{"compound": "Mg3NSb", "space_group": "Pm-3m", "method": "PBEsol", "unit cell volume (5 atoms) [Å³]": 81.71}
{"compound": "hexagonal Ta₂HfN₃", "space_group": "P-6, hexagonal", "method": "LDA", "cell volume V (Z = 1) [Å³]": 68.43}
{"compound": "hexagonal BaHgO₂", "space_group": "P6₃/mcm, hexagonal", "method": "r2SCAN+rVV10", "unit cell volume (Z = 6) [Å³]": 493.7}
{"compound": "rhombohedral SiGe", "space_group": "R-3m, rhombohedral", "method": "PET-OMat-S (machine-learned potential)", "unit cell volume (hexagonal axes) [Å³]": 527.9, "number of formula units Z": 12, "volume per atom [Å³]": 22.00}
{"compound": "Rh5As4P", "space_group": "Pmc21", "method": "r2SCAN+rVV10", "unit cell volume [Å³]": 605.2, "number of formula units Z": 4, "volume per atom [Å³]": 15.13}
{"compound": "tetragonal Cd₅SeTe₄", "space_group": "I-4, tetragonal", "method": "r2SCAN", "cell volume V [Å³]": 677.8, "number of atoms in the cell": 20, "volume per atom [Å³]": 33.89}
{"compound": "tetragonal Pb₂ZrSnO₆", "space_group": "P4mm, tetragonal", "method": "SevenNet-l3i5 (machine-learned potential)", "cell volume V [Å³]": 147.2, "number of formula units Z": 1}
{"compound": "triclinic C₈H₈DyNO₉", "space_group": "P-1, triclinic", "method": "r2SCAN+rVV10", "unit-cell volume [Å³]": 539.5, "number of formula units Z": 2}
{"compound": "Dion–Jacobson RbPb₂Nb₃O₁₀", "method": "r2SCAN", "cell volume (16 atoms) [Å³]": 238.1, "volume per atom [Å³]": 14.88}
{"compound": "rhombohedral Ni₅GeO₈", "space_group": "R-3m, rhombohedral", "method": "r2SCAN+U", "unit cell volume (hexagonal axes) [Å³]": 420.0, "number of atoms in the cell": 42, "volume per atom [Å³]": 10.00}
{"compound": "HfTa2Sn3", "space_group": "Fmmm", "method": "r2SCAN", "unit cell volume (144 atoms) [Å³]": 3057}
{"compound": "Ti4NiAg", "space_group": "P4/mmm", "method": "PET-OMat-S (machine-learned potential)", "volume of the conventional unit cell (6 atoms) [Å³]": 96.09}
{"compound": "orthorhombic hafnium titanate (HfTiO₄)", "space_group": "P2₁2₁2, orthorhombic", "method": "MACE-MPA-0 (machine-learned potential)", "cell volume V [Å³]": 137.9, "number of atoms in the cell": 12}
{"compound": "hexagonal Ca₄Sb₂Se", "space_group": "P-6m2, hexagonal", "method": "MACE-MPA-0 (machine-learned potential)", "unit cell volume [Å³]": 245.8, "number of atoms in the cell": 7}
{"compound": "cubic Ti₃Cu", "space_group": "Pm-3n, cubic", "method": "r2SCAN", "cell volume V (8 atoms) [Å³]": 122.9}
{"compound": "monoclinic Li₂HgSiSe₃Te", "space_group": "Cc, monoclinic", "method": "PBEsol", "unit cell volume (32 atoms) [Å³]": 812.0}
{"compound": "cubic Cs₄IBr₃", "space_group": "Im-3m, cubic", "method": "MS2", "conventional cell volume [Å³]": 688.5, "number of formula units Z": 2}
{"compound": "BeHg4Te5", "space_group": "Cm", "method": "PET-MAD-S 1.6 (machine-learned potential)", "cell volume V [Å³]": 650.4, "number of atoms in the cell": 20}
{"compound": "tetragonal CFTSe (Cu₂FeSnSe₄)", "space_group": "I-42m, tetragonal", "method": "r2SCAN", "unit cell volume (Z = 2) [Å³]": 367.5, "volume per atom [Å³]": 22.97}
{"compound": "monoclinic Cs₂Hg₃I₈", "space_group": "Cm, monoclinic", "method": "revPBE+D3", "remark": "it relaxed far from the starting structure", "cell volume V (26 atoms) [Å³]": 1157}
{"compound": "trigonal PbMg₂N₂", "space_group": "P-3m1, trigonal", "method": "CHGNet 0.3.0+D3(BJ) (machine-learned potential)", "volume of the conventional unit cell [Å³]": 70.32, "number of formula units Z": 1}
{"compound": "hexagonal PtPb", "method": "PBE0", "unit cell volume [Å³]": 88.28, "number of formula units Z": 2}
{"compound": "tetragonal CaY₃", "space_group": "P4/mmm, tetragonal", "method": "OFR2", "volume of the conventional unit cell [Å³]": 136.0, "number of atoms in the cell": 4}
{"compound": "rhombohedral CsNaLiLaI₆", "space_group": "R3, rhombohedral", "method": "PBEsol", "unit cell volume (hexagonal axes) [Å³]": 1240, "number of atoms in the cell": 30}
{"compound": "monoclinic BaMn₃S₄", "space_group": "P2/c, monoclinic", "method": "PBE", "unit-cell volume (16 atoms) [Å³]": 389.9}
{"compound": "orthorhombic Ba₂TiO₃(O₂)", "space_group": "P2₁2₁2₁, orthorhombic", "method": "r2SCAN", "conventional cell volume (32 atoms) [Å³]": 508.2}
{"compound": "tetragonal NaBiWMoO₈", "space_group": "I-4, tetragonal", "method": "r2SCAN", "volume of the unit cell [Å³]": 317.3, "number of atoms in the cell": 24}
{"compound": "Cu3Y2AlO6", "space_group": "C2/m", "method": "PBEsol", "unit cell volume [Å³]": 317.0, "number of atoms in the cell": 24, "volume per atom [Å³]": 13.21}
{"compound": "monoclinic GaAl₂N₃", "space_group": "Cm, monoclinic", "method": "r2SCAN", "cell volume (24 atoms) [Å³]": 257.5}
{"compound": "orthorhombic Y₂NiRuZn", "space_group": "Imm2, orthorhombic", "method": "r2SCAN", "unit cell volume (10 atoms) [Å³]": 190.9}
{"compound": "cubic SrTiO3", "space_group": "Pm-3m", "method": "LDA", "volume of the unit cell (Z = 1) [Å³]": 57.42, "volume per atom [Å³]": 11.48}
{"compound": "hexagonal Zr₂N₂Te", "space_group": "P6₃/mmc, hexagonal", "method": "r2SCAN+rVV10", "cell volume (Z = 2) [Å³]": 166.0}